Simulation summary

cesium trifluorostannate (CsSnF<sub>3</sub>) (space group Pnma, No. 62), electron carriers; r2SCAN + SOC; Seebeck coefficient α for a doping density of 1e+18/cm³ at room temperature: -622 uV/K; Seebeck coefficient α for a doping density of 1e+19/cm³ at room temperature: -424 uV/K; Seebeck coefficient α for a doping density of 1e+20/cm³ at room temperature: -232 uV/K; Seebeck coefficient α for a doping density of 1e+21/cm³ at room temperature: -82 uV/K
NaInCr2O8·2H2O (space group C2/m), electrons; r2SCAN + SOC; Seebeck coefficient α for a doping density of 1e+18/cm³ at room temperature: -750 uV/K; Seebeck coefficient α for a doping density of 1e+19/cm³ at room temperature: -551 uV/K; Seebeck coefficient α for a doping density of 1e+20/cm³ at room temperature: -354 uV/K; Seebeck coefficient α for a doping density of 1e+21/cm³ at room temperature: -161 uV/K
tetragonal strontium titanium trioxide, electron carriers; HSE06 + SOC; Seebeck coefficient α for a doping density of 1e+18/cm³ at room temperature: -598 uV/K; Seebeck coefficient α for a doping density of 1e+19/cm³ at room temperature: -401 uV/K; Seebeck coefficient α for a doping density of 1e+20/cm³ at room temperature: -214 uV/K; Seebeck coefficient α for a doping density of 1e+21/cm³ at room temperature: -76 uV/K
Ag<sub>5</sub>(PO<sub>4</sub>)Se (space group P4/nmm, No. 129), hole carriers; r2SCAN + SOC (remark: The undoped crystal's own electrons and holes change the coefficient by 10 μV/K or more up to 10¹⁸ per cm³ at 600 K and up to 10¹⁹ at 900 K, and the second set's often at heavier doping and lower temperature too. Those values hang on the gap, and on giving electrons and holes the same relaxation time. r2SCAN usually makes a gap too narrow. HSE06 gives these bands a gap of 1.34 eV); Seebeck coefficient α for a doping density of 1e+18/cm³ at room temperature: 572 uV/K; Seebeck coefficient α for a doping density of 1e+19/cm³ at room temperature: 375 uV/K; Seebeck coefficient α for a doping density of 1e+20/cm³ at room temperature: 189 uV/K; Seebeck coefficient α for a doping density of 1e+21/cm³ at room temperature: 62 uV/K
Ba<sub>4</sub>Nb<sub>2</sub>TeO<sub>12</sub> (space group R3m, No. 160), electron carriers; HSE06 + SOC; Seebeck coefficient α for a doping density of 1e+18/cm³ at room temperature: -586 uV/K; Seebeck coefficient α for a doping density of 1e+19/cm³ at room temperature: -390 uV/K; Seebeck coefficient α for a doping density of 1e+20/cm³ at room temperature: -214 uV/K; Seebeck coefficient α for a doping density of 1e+21/cm³ at room temperature: -128 uV/K
Cd<sub>2</sub>ZnO<sub>3</sub> (space group Imm2, No. 44), hole carriers; HSE06 + SOC; Seebeck coefficient α for a doping density of 1e+18/cm³ at room temperature: 645 uV/K; Seebeck coefficient α for a doping density of 1e+19/cm³ at room temperature: 448 uV/K; Seebeck coefficient α for a doping density of 1e+20/cm³ at room temperature: 262 uV/K; Seebeck coefficient α for a doping density of 1e+21/cm³ at room temperature: 109 uV/K
MgGaRhO<sub>4</sub> (space group Imma, No. 74), hole carriers; r2SCAN + SOC (remark: The undoped crystal's own electrons and holes change the coefficient by 10 μV/K or more up to 10¹⁸ per cm³ at 900 K, and the second set's often at heavier doping and lower temperature too. Those values hang on the gap, and on giving electrons and holes the same relaxation time. r2SCAN usually makes a gap too narrow. HSE06 gives these bands a gap of 2.60 eV); Seebeck coefficient α for a doping density of 1e+18/cm³ at room temperature: 579 uV/K; Seebeck coefficient α for a doping density of 1e+19/cm³ at room temperature: 382 uV/K; Seebeck coefficient α for a doping density of 1e+20/cm³ at room temperature: 194 uV/K; Seebeck coefficient α for a doping density of 1e+21/cm³ at room temperature: 59 uV/K
olivine-type Mg<sub>2</sub>SnS<sub>4</sub>, electron carriers; HSE06 + SOC; Seebeck coefficient α for a doping density of 1e+18/cm³ at room temperature: -470 uV/K; Seebeck coefficient α for a doping density of 1e+19/cm³ at room temperature: -292 uV/K; Seebeck coefficient α for a doping density of 1e+20/cm³ at room temperature: -161 uV/K; Seebeck coefficient α for a doping density of 1e+21/cm³ at room temperature: -40 uV/K
rhombohedral lanthanum aluminium oxide, hole carriers; r2SCAN + SOC; Seebeck coefficient α for a doping density of 1e+18/cm³ at room temperature: 739 uV/K; Seebeck coefficient α for a doping density of 1e+19/cm³ at room temperature: 541 uV/K; Seebeck coefficient α for a doping density of 1e+20/cm³ at room temperature: 345 uV/K; Seebeck coefficient α for a doping density of 1e+21/cm³ at room temperature: 167 uV/K
LuAl<sub>3</sub>C<sub>3</sub> (space group P6<sub>3</sub>/mmc, No. 194), hole carriers; r2SCAN + SOC (remark: The undoped crystal's own electrons and holes change the coefficient by 10 μV/K or more up to 10¹⁹ per cm³ at 600 K and up to 10²⁰ at 900 K, and the second set's often at heavier doping and lower temperature too. Those values, of which some even have their sign reversed, hang on the gap, and on giving electrons and holes the same relaxation time. r2SCAN usually makes a gap too narrow. HSE06 gives these bands a gap of 0.70 eV); Seebeck coefficient α for a doping density of 1e+18/cm³ at room temperature: 400 uV/K; Seebeck coefficient α for a doping density of 1e+19/cm³ at room temperature: 216 uV/K; Seebeck coefficient α for a doping density of 1e+20/cm³ at room temperature: 72 uV/K
ScSnSe<sub>3</sub> (space group Cmc2<sub>1</sub>, No. 36), electron carriers; r2SCAN + SOC (remark: The undoped crystal's own electrons and holes change the coefficient by 10 μV/K or more up to 10²⁰ per cm³ at 300 K, up to 10²¹ at 600 K and up to 10²¹ at 900 K, and the second set's often at heavier doping and lower temperature too. Those values, of which some even have their sign reversed, hang on the overlap, and on giving electrons and holes the same relaxation time. r2SCAN can close a real gap. HSE06 gives these bands no gap); Seebeck coefficient α for a doping density of 1e+18/cm³ at room temperature: 2 uV/K; Seebeck coefficient α for a doping density of 1e+19/cm³ at room temperature: 2 uV/K; Seebeck coefficient α for a doping density of 1e+20/cm³ at room temperature: 2 uV/K; Seebeck coefficient α for a doping density of 1e+21/cm³ at room temperature: 0 uV/K
SrCuScSeS<sub>2</sub> (space group Cmcm, No. 63), hole carriers; r2SCAN + SOC (remark: The undoped crystal's own electrons and holes change the coefficient by 10 μV/K or more up to 10¹⁸ per cm³ at 900 K, and the second set's often at heavier doping and lower temperature too. Those values hang on the gap, and on giving electrons and holes the same relaxation time. r2SCAN usually makes a gap too narrow. HSE06 gives these bands a gap of 1.68 eV); Seebeck coefficient α for a doping density of 1e+18/cm³ at room temperature: 496 uV/K; Seebeck coefficient α for a doping density of 1e+19/cm³ at room temperature: 303 uV/K; Seebeck coefficient α for a doping density of 1e+20/cm³ at room temperature: 146 uV/K; Seebeck coefficient α for a doping density of 1e+21/cm³ at room temperature: 59 uV/K
YCoO3 (space group Pnma), electrons; r2SCAN+U + SOC; Seebeck coefficient α for a doping density of 1e+18/cm³ at room temperature: -659 uV/K; Seebeck coefficient α for a doping density of 1e+19/cm³ at room temperature: -461 uV/K; Seebeck coefficient α for a doping density of 1e+20/cm³ at room temperature: -270 uV/K; Seebeck coefficient α for a doping density of 1e+21/cm³ at room temperature: -121 uV/K
Zn<sub>2</sub>Sn<sub>2</sub>As<sub>3</sub>P (space group C2, No. 5), hole carriers; HSE06 + SOC; Seebeck coefficient α for a doping density of 1e+18/cm³ at room temperature: 408 uV/K; Seebeck coefficient α for a doping density of 1e+19/cm³ at room temperature: 229 uV/K; Seebeck coefficient α for a doping density of 1e+20/cm³ at room temperature: 102 uV/K; Seebeck coefficient α for a doping density of 1e+21/cm³ at room temperature: 38 uV/K
ZrTi<sub>2</sub>Pt<sub>4</sub>Sb<sub>4</sub> (space group I-42m, No. 121), hole carriers; HSE06 + SOC; Seebeck coefficient α for a doping density of 1e+18/cm³ at room temperature: 600 uV/K; Seebeck coefficient α for a doping density of 1e+19/cm³ at room temperature: 403 uV/K; Seebeck coefficient α for a doping density of 1e+20/cm³ at room temperature: 218 uV/K; Seebeck coefficient α for a doping density of 1e+21/cm³ at room temperature: 89 uV/K
SrZn<sub>2</sub>WN<sub>4</sub> (space group I-42m, No. 121), hole carriers; HSE06 + SOC; Seebeck coefficient α for a doping density of 1e+18/cm³ at room temperature: 594 uV/K; Seebeck coefficient α for a doping density of 1e+19/cm³ at room temperature: 396 uV/K; Seebeck coefficient α for a doping density of 1e+20/cm³ at room temperature: 211 uV/K; Seebeck coefficient α for a doping density of 1e+21/cm³ at room temperature: 95 uV/K
Cd<sub>4</sub>SeS<sub>3</sub> (space group R3m, No. 160), electron carriers; r2SCAN + SOC; Seebeck coefficient α for a doping density of 1e+18/cm³ at room temperature: -246 uV/K; Seebeck coefficient α for a doping density of 1e+19/cm³ at room temperature: -90 uV/K; Seebeck coefficient α for a doping density of 1e+20/cm³ at room temperature: -24 uV/K
ZnMo<sub>2</sub>O<sub>7</sub> (space group P2<sub>1</sub>, No. 4), hole carriers; r2SCAN + SOC; Seebeck coefficient α for a doping density of 1e+18/cm³ at room temperature: 716 uV/K; Seebeck coefficient α for a doping density of 1e+19/cm³ at room temperature: 518 uV/K; Seebeck coefficient α for a doping density of 1e+20/cm³ at room temperature: 323 uV/K; Seebeck coefficient α for a doping density of 1e+21/cm³ at room temperature: 150 uV/K
SrZr(PO<sub>4</sub>)<sub>2</sub> (space group P-1, No. 2), hole carriers; r2SCAN + SOC (remark: The holes are so heavy that they may hop rather than move in bands, which the calculation assumes); Seebeck coefficient α for a doping density of 1e+18/cm³ at room temperature: 685 uV/K; Seebeck coefficient α for a doping density of 1e+19/cm³ at room temperature: 487 uV/K; Seebeck coefficient α for a doping density of 1e+20/cm³ at room temperature: 292 uV/K; Seebeck coefficient α for a doping density of 1e+21/cm³ at room temperature: 125 uV/K
SrYAgTe<sub>2</sub>Se (space group Cmcm, No. 63), electron carriers; r2SCAN + SOC (remark: The undoped crystal's own electrons and holes change the coefficient by 10 μV/K or more up to 10¹⁸ per cm³ at 900 K, and the second set's often at heavier doping and lower temperature too. Those values hang on the gap, and on giving electrons and holes the same relaxation time. r2SCAN usually makes a gap too narrow. HSE06 gives these bands a gap of 1.37 eV); Seebeck coefficient α for a doping density of 1e+18/cm³ at room temperature: -433 uV/K; Seebeck coefficient α for a doping density of 1e+19/cm³ at room temperature: -241 uV/K; Seebeck coefficient α for a doping density of 1e+20/cm³ at room temperature: -89 uV/K; Seebeck coefficient α for a doping density of 1e+21/cm³ at room temperature: -30 uV/K
Zn<sub>2</sub>InO<sub>2</sub>(PO<sub>4</sub>) (space group C2/c, No. 15), electron carriers; r2SCAN + SOC; Seebeck coefficient α for a doping density of 1e+18/cm³ at room temperature: -357 uV/K; Seebeck coefficient α for a doping density of 1e+19/cm³ at room temperature: -171 uV/K; Seebeck coefficient α for a doping density of 1e+20/cm³ at room temperature: -49 uV/K
wurtzite beryllium selenide, electron carriers; r2SCAN + SOC; Seebeck coefficient α for a doping density of 1e+18/cm³ at room temperature: -483 uV/K; Seebeck coefficient α for a doping density of 1e+19/cm³ at room temperature: -296 uV/K; Seebeck coefficient α for a doping density of 1e+20/cm³ at room temperature: -180 uV/K; Seebeck coefficient α for a doping density of 1e+21/cm³ at room temperature: -85 uV/K
LiSr<sub>2</sub>Ge<sub>3</sub> (space group Fmmm, No. 69), hole carriers; HSE06 + SOC; Seebeck coefficient α for a doping density of 1e+18/cm³ at room temperature: -4 uV/K; Seebeck coefficient α for a doping density of 1e+19/cm³ at room temperature: -4 uV/K; Seebeck coefficient α for a doping density of 1e+20/cm³ at room temperature: -3 uV/K; Seebeck coefficient α for a doping density of 1e+21/cm³ at room temperature: 4 uV/K
Ag<sub>2</sub>SiS<sub>3</sub> (space group Cmc2<sub>1</sub>, No. 36), electron carriers; HSE06 + SOC; Seebeck coefficient α for a doping density of 1e+18/cm³ at room temperature: -319 uV/K; Seebeck coefficient α for a doping density of 1e+19/cm³ at room temperature: -141 uV/K; Seebeck coefficient α for a doping density of 1e+20/cm³ at room temperature: -39 uV/K
perovskite sodium trifluorozincate, electron carriers; HSE06 + SOC; Seebeck coefficient α for a doping density of 1e+18/cm³ at room temperature: -403 uV/K; Seebeck coefficient α for a doping density of 1e+19/cm³ at room temperature: -212 uV/K; Seebeck coefficient α for a doping density of 1e+20/cm³ at room temperature: -68 uV/K
GeNb<sub>2</sub>O<sub>6</sub> (space group C2/c, No. 15), electron carriers; HSE06 + SOC; Seebeck coefficient α for a doping density of 1e+18/cm³ at room temperature: -662 uV/K; Seebeck coefficient α for a doping density of 1e+19/cm³ at room temperature: -464 uV/K; Seebeck coefficient α for a doping density of 1e+20/cm³ at room temperature: -269 uV/K; Seebeck coefficient α for a doping density of 1e+21/cm³ at room temperature: -99 uV/K
BaPtTeO<sub>6</sub> (space group P312, No. 149), electron carriers; r2SCAN + SOC; Seebeck coefficient α for a doping density of 1e+18/cm³ at room temperature: -578 uV/K; Seebeck coefficient α for a doping density of 1e+19/cm³ at room temperature: -381 uV/K; Seebeck coefficient α for a doping density of 1e+20/cm³ at room temperature: -203 uV/K; Seebeck coefficient α for a doping density of 1e+21/cm³ at room temperature: -101 uV/K
calcium niobium oxynitride (CaNbO<sub>2</sub>N) (space group Pmc2<sub>1</sub>, No. 26), hole carriers; r2SCAN + SOC; Seebeck coefficient α for a doping density of 1e+18/cm³ at room temperature: 620 uV/K; Seebeck coefficient α for a doping density of 1e+19/cm³ at room temperature: 422 uV/K; Seebeck coefficient α for a doping density of 1e+20/cm³ at room temperature: 231 uV/K; Seebeck coefficient α for a doping density of 1e+21/cm³ at room temperature: 73 uV/K
tetragonal Ruddlesden-Popper Sr<sub>3</sub>Hf<sub>2</sub>O<sub>7</sub> (space group I4/mmm, No. 139), electron carriers; HSE06 + SOC; Seebeck coefficient α for a doping density of 1e+18/cm³ at room temperature: -474 uV/K; Seebeck coefficient α for a doping density of 1e+19/cm³ at room temperature: -277 uV/K; Seebeck coefficient α for a doping density of 1e+20/cm³ at room temperature: -94 uV/K; Seebeck coefficient α for a doping density of 1e+21/cm³ at room temperature: -31 uV/K
Sc<sub>3</sub>OsC<sub>4</sub> (space group C2/m, No. 12), electron carriers; r2SCAN + SOC (remark: The undoped crystal's own electrons and holes change the coefficient by 10 μV/K or more up to 10²¹ per cm³ at 300 K, up to 10²¹ at 600 K and up to 10²¹ at 900 K, and the second set's often at heavier doping and lower temperature too. Those values, of which some even have their sign reversed, hang on the overlap, and on giving electrons and holes the same relaxation time. r2SCAN can close a real gap. HSE06 gives these bands no gap); Seebeck coefficient α for a doping density of 1e+18/cm³ at room temperature: 15 uV/K; Seebeck coefficient α for a doping density of 1e+19/cm³ at room temperature: 15 uV/K; Seebeck coefficient α for a doping density of 1e+20/cm³ at room temperature: 15 uV/K; Seebeck coefficient α for a doping density of 1e+21/cm³ at room temperature: 13 uV/K
ZnGa2O4 (space group Imma), holes; r2SCAN + SOC; Seebeck coefficient α for a doping density of 1e+18/cm³ at room temperature: 730 uV/K; Seebeck coefficient α for a doping density of 1e+19/cm³ at room temperature: 532 uV/K; Seebeck coefficient α for a doping density of 1e+20/cm³ at room temperature: 334 uV/K; Seebeck coefficient α for a doping density of 1e+21/cm³ at room temperature: 141 uV/K
Rb<sub>3</sub>Sb<sub>2</sub>Br<sub>9</sub> (space group P-3m1, No. 164), hole carriers; HSE06 + SOC; Seebeck coefficient α for a doping density of 1e+18/cm³ at room temperature: 531 uV/K; Seebeck coefficient α for a doping density of 1e+19/cm³ at room temperature: 333 uV/K; Seebeck coefficient α for a doping density of 1e+20/cm³ at room temperature: 140 uV/K; Seebeck coefficient α for a doping density of 1e+21/cm³ at room temperature: 26 uV/K